DFT results

the study of adsorption in HSE06+D4 (starting from r²SCAN+rVV10's structures) predicts that ordered GeSe0.875S0.125(001) surface (space group No. 2) has an energy of adsorption of CO from the D4-corrected HSE06 hybrid functional of -0.15 eV.

the study of adsorption in HSE06+D4 (starting from r²SCAN's structures) predicts that the (010) surface of Ba2PbO4 (space group Cmce) (slab: large) has an energy of adsorption of CO from the D4-corrected HSE06 hybrid functional of -0.88 eV.